DFT results

formula; symmetry; functional; worst-axis resistivity scaling figure of merit ρ_0 × λ [×10⁻¹⁶ Ω m²]
LaCu4P2; R-3m; r2SCAN meta-GGA; 29.5
Mg2Pt3Ge2; #160; r2SCAN meta-GGA; 14.4
Pd2AgAu3In3; P-62m; r2SCAN meta-GGA; 13.2
SnTeSe; #31; r2SCAN+rVV10; 242